Task: estimate the PET-OMAD-S (machine-learned potential) result for Cs2MgI3Br (Immm).
Answer: cell volume V (Z = 2) 582.0 Å³ and volume per atom 41.57 Å³

Q: What does HSEsol give for IrZnIn2 (P6_3/mmc, no. 194)?
A: The cell volume V is 142.9 Å³ and the number of formula units Z is 2.

Q: What does DFT-PBEsol give for Fe2AlB2 (Cmmm)?
A: The cell volume V is 89.81 Å³ and the number of formula units Z is 2.

Q: What does DFT-r2SCAN give for Pd13Al2 (C2/m, no. 12)?
A: The cell volume V is 441.3 Å³ and the number of formula units Z is 2.

Q: What does DFT-r2SCAN give for TaGaAl2 (I4/mmm)?
A: The cell volume V is 125.0 Å³ and the number of formula units Z is 2.

Q: What does r2SCAN+rVV10 give for CaLaI5 (P2/m, no. 10)?
A: The cell volume V (Z = 4) is 1154 Å³.

Q: What does r2SCAN+U+rVV10 give for Rb2FeI4 (P-1, no. 2)?
A: The cell volume V (Z = 2) is 600.2 Å³ and the volume per atom is 42.87 Å³.

Task: estimate the DFT-r2SCAN result for Mg3Pt4Au2Ga2Bi (I4/mmm, no. 139).
Answer: cell volume V 822.2 Å³ and number of atoms in the cell 48

Q: What does DFT-r2SCAN give for BaRe2O8 (Fddd)?
A: The cell volume V (Z = 8) is 1439 Å³.

Q: What does DFT-HSE06 give for SiO2 (I-4)?
A: The cell volume V is 391.2 Å³ and the number of atoms in the cell is 24.

Q: What does PBE+D3(BJ) give for AlB3P4 (Imm2)?
A: The cell volume V is 268.9 Å³ and the number of formula units Z is 2.

Task: estimate the SevenNet-0 (machine-learned potential) result for Li2Pb2PSb (R3m).
Answer: cell volume V (hexagonal axes, 18 atoms) 498.6 Å³ and volume per atom 27.70 Å³

Q: What does DFT (LDA) give for TaNbRu4Pt2 (I4/mmm, no. 139)?
A: The cell volume V (16 atoms) is 229.4 Å³.

Task: estimate the DFT-PBE result for BaCa2As2 (P-3m1).
Answer: cell volume V (Z = 1) 169.2 Å³

Task: estimate the DFT-PBEsol result for ferroelectric lithium tantalate (R3c, no. 161).
Answer: cell volume V (hexagonal axes) 315.1 Å³ and number of atoms in the cell 30

Task: estimate the MACE-MPA-0 (machine-learned potential) result for CoMn (P-6m2, no. 187).
Answer: cell volume V 20.96 Å³ and number of atoms in the cell 2